Calculated properties

At the PBEsol level, Pb2SSe [R-3m, rhombohedral] shows a unit cell volume (hexagonal axes) of 324.2 Å³ and a number of formula units Z of 3.

According to MACE-MPA-0 (machine-learned potential), Fe2RuCo3Ni6 [Cm] has a unit cell volume of 272.9 Å³ and a number of atoms in the cell of 24.

According to PBEsol, AgAu5Zn4 [C2/m, monoclinic] has a volume of the unit cell (Z = 2) of 313.1 Å³.

According to MACE-MPA-0 (machine-learned potential), Ta3Nb4WC4 [P3m1, trigonal] has a unit-cell volume of 165.3 Å³, a number of formula units Z of 1 and a volume per atom of 13.78 Å³.

At the SOGGA level, ZnInGaS4 [I-4, tetragonal] shows a cell volume (14 atoms) of 299.7 Å³ and a volume per atom of 21.41 Å³.

According to PET-OMat-S (machine-learned potential), SnGe4Se5 [R3m, rhombohedral] has a cell volume (hexagonal axes) of 742.8 Å³ and a number of formula units Z of 3.

At the r2SCAN level, Ta5Mn4Ir [P4/mmm, tetragonal] shows a volume of the unit cell (Z = 1) of 145.2 Å³.

According to r2SCAN, ordered Sn0.5Ge1.5C [P3m1, trigonal] has a volume of the conventional unit cell (6 atoms) of 101.9 Å³.

At the rev-vdW-DF2 level, PtRhSe2Cl2 [P21/m, monoclinic] shows a conventional cell volume (Z = 2) of 259.6 Å³.

At the r2SCAN+rVV10 level, RbBeInI4 [P21/m, monoclinic] shows a unit cell volume (Z = 2) of 529.6 Å³.

At the AM05 level, MoGe [Cmcm] shows a cell volume of 120.6 Å³, a number of atoms in the cell of 8 and a volume per atom of 15.07 Å³.

At the PET-OMat-S (machine-learned potential) level, Ga2Sn4BiAs [C2, monoclinic] shows a volume of the conventional unit cell (16 atoms) of 526.5 Å³ and a volume per atom of 32.91 Å³.

At the r2SCAN-L level, Ba2HgO2Cl2 [C2/m, monoclinic] shows a unit-cell volume of 346.4 Å³ and a number of atoms in the cell of 14.

At the SevenNet-l3i5 (machine-learned potential) level, Ta5Cu [C2/m, monoclinic] (remark: doubtful: it relaxed to a cell whose proportions differ from the given one's by over 8%) shows a cell volume of 207.5 Å³ and a number of formula units Z of 2.

At the GFN1-xTB (tight binding) level, carborundum (SiC) [P63/mmc, hexagonal] shows a unit cell volume of 38.25 Å³ and a number of formula units Z of 2.

At the PBEsol level, Mn3Ta2O8 [I41/a, tetragonal] shows a cell volume of 1216 Å³, a number of atoms in the cell of 104 and a volume per atom of 11.69 Å³.

At the r2SCAN+rVV10 level, Sr3Ta2NbO9 [P-3m1, trigonal] shows a cell volume V of 195.7 Å³ and a number of formula units Z of 1.

At the SOGGA level, silicon(IV) sulfide (SiS2) [C2/m, monoclinic] shows a unit cell volume of 298.0 Å³ and a number of formula units Z of 6.

At the AM05 level, BaLa2O2 [I4/mmm] (remark: doubtful: it relaxed to a cell whose proportions differ from the given one's by over 8%) shows a volume of the unit cell (10 atoms) of 317.6 Å³ and a volume per atom of 31.76 Å³.

At the r2SCAN level, BeCdGe2P4 [I-4, tetragonal] shows a unit-cell volume (16 atoms) of 318.1 Å³.

According to PET-MAD-S 1.6 (machine-learned potential), TaW2Nb [Pmmm] has a conventional cell volume (4 atoms) of 67.57 Å³.

At the MACE-MPA-0 (machine-learned potential) level, trisilver tetroxide (Ag3O4) [P21/c, monoclinic] shows a unit-cell volume of 192.0 Å³ and a number of atoms in the cell of 14.

According to PBEsol, NaUF6 [R-3, rhombohedral] has a volume of the unit cell (hexagonal axes) of 357.3 Å³ and a number of atoms in the cell of 24.

At the r2SCAN+D3(BJ) level, LuOH [R-3m, rhombohedral] shows a volume of the conventional unit cell (hexagonal axes) of 207.7 Å³, a number of atoms in the cell of 18 and a volume per atom of 11.54 Å³.